{"compound": "Rb₃Tl(SeO₄)₂", "space_group": "P3̄m1", "method": "r2SCAN shifted to the HSE06 gap", "threshold energy for direct absorption of 1 per micrometer [eV]": 5.44, "computed optical absorption onset relative to E_g [eV]": 0.61, "threshold energy for direct absorption of 10 per micrometer [eV]": 5.51, "α_dir(589 nm) [per μm]": 0.00, "ideal solar cell efficiency η (thickness L = 0.5 μm, direct absorption) [%]": 0.0}
{"compound": "TeO3", "space_group": "P6322", "method": "RPA@r2SCAN", "E_f [eV/atom]": -0.9, "observed": "TeO3 (R-3c): formation enthalpy -348 kJ/mol (298 K)"}